At the r2SCAN+rVV10 level, Y2SnSe5 (No. 12) shows a M_tot per f.u. of 0.00 Bohr magnetons. According to DFT (r2SCAN), V3Fe8Ni12B6 (No. 225) has a M_tot per f.u. of 16.99 Bohr magnetons. According to DFT (r2SCAN), LiTcO4 (No. 63) has a M_tot per f.u. of 0.00 Bohr magnetons. At the vdW-DF-cx level, ZrS2 (P-3m1) shows a M_tot per f.u. of 0.00 Bohr magnetons. According to optB86b-vdW, Cr3B4 (No. 71) has a M_tot per f.u. of 0.00 Bohr magnetons. At the DFT (r2SCAN) level, BaMg(CO3)2 (P63/m) shows a M_tot per f.u. of 0.00 Bohr magnetons. According to r2SCAN+rVV10, HfSeS (P21/m) has a M_tot per f.u. of 0.00 Bohr magnetons. At the revTPSS level, C15 ScNi2 shows a M_tot per f.u. of 0.00 Bohr magnetons. According to DFT (r2SCAN), Li2IrTeSe5 (No. 11) has a M_tot per f.u. of 0.00 Bohr magnetons. According to r2SCAN+rVV10, MgCd2Zn2Se5 (No. 119) has a M_tot per f.u. of 0.00 Bohr magnetons. At the DFT (r2SCAN) level, Fr2AgF4 (No. 64) shows a M_tot per f.u. of 1.00 Bohr magnetons. At the r2SCAN+rVV10 level, TlAg2AlTe4 (No. 82) shows a M_tot per f.u. of 0.00 Bohr magnetons.